BaLaAgTe2S (space group Cmcm) | HSE06 + SOC | intrinsic Seebeck coefficient at 900 K with DOS scattering: -496 μV/K
Sr2ZnPN (space group P21/m) | HSE06 + SOC | intrinsic Seebeck coefficient at 900 K with DOS scattering: 812 μV/K
half-Heusler TiPdSn | HSE06 + SOC | intrinsic Seebeck coefficient at 600 K with DOS scattering: -360 μV/K | intrinsic Seebeck coefficient at 900 K with DOS scattering: -227 μV/K
wurtzite AlSb | HSE06 + SOC | intrinsic Seebeck coefficient at 900 K with DOS scattering: 530 μV/K
ordered Ga0.75Al0.25Sb (space group P-43m) | r2SCAN + SOC (remark: The undoped crystal's own electrons and holes change the coefficient by 10 μV/K or more up to 10¹⁸ per cm³ at 600 K and up to 10¹⁹ at 900 K, and the second set's often at heavier doping and lower temperature too. Those values, of which some even have their sign reversed, hang on the gap, and on giving electrons and holes the same relaxation time. r2SCAN usually makes a gap too narrow. HSE06 gives these bands a gap of 0.83 eV) | intrinsic Seebeck coefficient at 300 K with DOS scattering: -450 μV/K | intrinsic Seebeck coefficient at 600 K with DOS scattering: -255 μV/K | intrinsic Seebeck coefficient at 900 K with DOS scattering: -177 μV/K
BiInSe2 (space group C2/m) | HSE06 + SOC | intrinsic Seebeck coefficient at 300 K with DOS scattering: -16 μV/K | intrinsic Seebeck coefficient at 600 K with DOS scattering: -28 μV/K | intrinsic Seebeck coefficient at 900 K with DOS scattering: -27 μV/K
Sr2CaP4 (space group Fdd2) | HSE06 + SOC | intrinsic Seebeck coefficient at 900 K with DOS scattering: -729 μV/K
rhombohedral Sb2Se3 | HSE06 + SOC | intrinsic Seebeck coefficient at 300 K with DOS scattering: -163 μV/K | intrinsic Seebeck coefficient at 600 K with DOS scattering: -112 μV/K | intrinsic Seebeck coefficient at 900 K with DOS scattering: -95 μV/K
CaSn2Se3 (space group Immm) | r2SCAN + SOC (remark: The undoped crystal's own electrons and holes change the coefficient by 10 μV/K or more up to 10¹⁹ per cm³ at 900 K, and the second set's often at heavier doping and lower temperature too. Those values hang on the gap, and on giving electrons and holes the same relaxation time. r2SCAN usually makes a gap too narrow. HSE06 gives these bands a gap of 0.72 eV) | intrinsic Seebeck coefficient at 300 K with DOS scattering: 520 μV/K | intrinsic Seebeck coefficient at 600 K with DOS scattering: 322 μV/K | intrinsic Seebeck coefficient at 900 K with DOS scattering: 227 μV/K
BaAgBiSe3 (space group P21/m) | r2SCAN + SOC (remark: The undoped crystal's own electrons and holes change the coefficient by 10 μV/K or more up to 10¹⁸ per cm³ at 600 K and up to 10¹⁹ at 900 K, and the second set's often at heavier doping and lower temperature too. Those values, of which some even have their sign reversed, hang on the gap, and on giving electrons and holes the same relaxation time. r2SCAN usually makes a gap too narrow. HSE06 gives these bands a gap of 1.00 eV) | intrinsic Seebeck coefficient at 600 K with DOS scattering: -536 μV/K | intrinsic Seebeck coefficient at 900 K with DOS scattering: -364 μV/K
Hg2GeSe4 (space group I-4) | HSE06 + SOC | intrinsic Seebeck coefficient at 600 K with DOS scattering: -959 μV/K | intrinsic Seebeck coefficient at 900 K with DOS scattering: -635 μV/K
Ag2HgGeTe3S (space group Cm) | HSE06 + SOC | intrinsic Seebeck coefficient at 300 K with DOS scattering: -809 μV/K | intrinsic Seebeck coefficient at 600 K with DOS scattering: -466 μV/K | intrinsic Seebeck coefficient at 900 K with DOS scattering: -327 μV/K
AgCdGaTe3 (space group Cm) | HSE06 + SOC | intrinsic Seebeck coefficient at 300 K with DOS scattering: -974 μV/K | intrinsic Seebeck coefficient at 600 K with DOS scattering: -514 μV/K | intrinsic Seebeck coefficient at 900 K with DOS scattering: -343 μV/K
InCl (space group Cmcm) | HSE06 + SOC | intrinsic Seebeck coefficient at 900 K with DOS scattering: 65 μV/K
Ag3Hg2In3Te8 (space group P-4) | r2SCAN + SOC (remark: The undoped crystal's own electrons and holes change the coefficient by 10 μV/K or more up to 10¹⁸ per cm³ at 300 K, up to 10¹⁹ at 600 K and up to 10¹⁹ at 900 K, and the second set's often at heavier doping and lower temperature too. Those values, of which some even have their sign reversed, hang on the gap, and on giving electrons and holes the same relaxation time. r2SCAN usually makes a gap too narrow. HSE06 gives these bands a gap of 0.48 eV) | intrinsic Seebeck coefficient at 300 K with DOS scattering: -143 μV/K | intrinsic Seebeck coefficient at 600 K with DOS scattering: -72 μV/K | intrinsic Seebeck coefficient at 900 K with DOS scattering: -55 μV/K
Sr4SnTe5 (space group I4/mmm) | r2SCAN + SOC (remark: The undoped crystal's own electrons and holes change the coefficient by 10 μV/K or more up to 10¹⁸ per cm³ at 900 K, and the second set's often at heavier doping and lower temperature too. Those values hang on the gap, and on giving electrons and holes the same relaxation time. r2SCAN usually makes a gap too narrow. HSE06 gives these bands a gap of 1.07 eV) | intrinsic Seebeck coefficient at 600 K with DOS scattering: 128 μV/K | intrinsic Seebeck coefficient at 900 K with DOS scattering: 93 μV/K